## triclinic C14H4S12 (P-1), at 4 gigapascals
CHGNet 0.3.0+D3(BJ) (machine-learned potential) results
remark: without LO-TO splitting
highest zone-center phonon frequency: 3191 cm-1

## hexagonal Mn2Ge (P6_3/mmc), +1% equibiaxial strain in (0001)
PBEsol results
remark: without LO-TO splitting
highest zone-center phonon frequency: 290 cm-1

## monoclinic Sr2SnPbSi (Pm), +2.4% equibiaxial strain in (010)
r2SCAN results
remark: without LO-TO splitting
highest zone-center phonon frequency: 269 cm-1

## Co6ZnGaSn4 (P6/mmm)
r2SCAN results
remark: doubtful; without LO-TO splitting
highest zone-center phonon frequency: 294 cm-1

## half-Heusler NbIrSn
PBEsol results
remark: without LO-TO splitting
highest zone-center phonon frequency: 197 cm-1

## trigonal Pt2ZrO6 (P-31m)
r2SCAN results
remark: without LO-TO splitting
highest zone-center phonon frequency: 744 cm-1

## La2MgGeO6 (R-3)
r2SCAN results
remark: without LO-TO splitting
highest zone-center phonon frequency: 725 cm-1

## tetragonal Ag3CuS2 (I4_1/a)
r2SCAN results
remark: without LO-TO splitting
highest zone-center phonon frequency: 376 cm-1

## hexagonal Sr2Cu2PAs (P-6m2)
PET-OMat-S (machine-learned potential) results
remark: without LO-TO splitting
highest zone-center phonon frequency: 217 cm-1

## HfV2Mo3 (Cmmm)
PBEsol results
remark: without LO-TO splitting
highest zone-center phonon frequency: 266 cm-1

## monoclinic Pd5AuAg2 (P2/m)
EAM (force field) results
remark: without LO-TO splitting
highest zone-center phonon frequency: 204 cm-1

## orthorhombic In2Au4SbBi (Fmmm)
PBEsol results
remark: without LO-TO splitting
highest zone-center phonon frequency: 132 cm-1

## theta-TaN, -1.5% equibiaxial strain in (10-10)
r2SCAN results
remark: without LO-TO splitting
highest zone-center phonon frequency: 584 cm-1

## tetragonal La2Ni3MnSi4 (P-4m2)
PBEsol results
remark: without LO-TO splitting
highest zone-center phonon frequency: 355 cm-1

## tetragonal ScNbSi2O8 (I-4m2)
r2SCAN results
remark: without LO-TO splitting
highest zone-center phonon frequency: 1046 cm-1

## rhombohedral ordered Sc0.5Al0.5N (R-3m), at 2.5 gigapascals
PBEsol results
remark: without LO-TO splitting
highest zone-center phonon frequency: 690 cm-1

## InBPAs (Pmm2)
r2SCAN results
remark: without LO-TO splitting
highest zone-center phonon frequency: 614 cm-1

## rhombohedral MgZrN2 (R-3m)
r2SCAN results
remark: without LO-TO splitting
highest zone-center phonon frequency: 642 cm-1

## Cu2Ag5 (C2/m), on the lattice of Pt2Ag5
PBEsol results
remark: without LO-TO splitting
highest zone-center phonon frequency: 164 cm-1

## tetragonal BeZnSn2As4 (I-42m)
r2SCAN results
remark: without LO-TO splitting
highest zone-center phonon frequency: 483 cm-1

## trigonal Zn2Cd4SeTe5 (P3m1), -1.5% equibiaxial strain in (0001)
r2SCAN results
remark: without LO-TO splitting
highest zone-center phonon frequency: 218 cm-1

## orthorhombic Hf2TiAlC4 (Pmmm)
PET-OMAD-S (machine-learned potential) results
remark: without LO-TO splitting
highest zone-center phonon frequency: 734 cm-1

## cubic K2YO6I (Fm-3m), +1% equibiaxial strain in (001)
PBEsol results
remark: without LO-TO splitting
highest zone-center phonon frequency: 764 cm-1